formula & symmetry & system & method & lowest optical phonon at the zone centre (negative if imaginary) [cm⁻¹] \\
\hline
Ta5Ni2 & I4/mmm & - & GGA-PBEsol & 62.83 \\
rhombohedral CdO$_5$Zn$_4$ & R3m, no. 160 & biaxially strained by +3% in the (0001) plane & GGA-PBEsol & 39.72 \\
orthorhombic KNbS$_3$ & Amm2, no. 38 & - & GGA-PBEsol & 79.91 \\
monoclinic Ge$_3$Se$_4$Sn & Pm, no. 6 & - & rVV10 & 24.91 \\
HfZrInAl & P4mm & - & HSEsol & 95.35 \\
orthorhombic GeSiW & F222, no. 22 & - & GGA-PBEsol & 113.3 \\
CS14 & R-3m & at 6 GPa & r2SCAN+D3(BJ) & 36.54 \\
AtI3 & Cmc21 & - & r2SCAN+D3(BJ) & 18.95 \\